r²SCAN with HSE06 band edges predicts that Ge on Sb's site in half-Heusler ScPdSb (F-43m) has a (0/-1) thermodynamic transition level above the valence band edge of 0.02 eV and a (0/-1) thermodynamic transition level below the conduction band edge of 0.45 eV.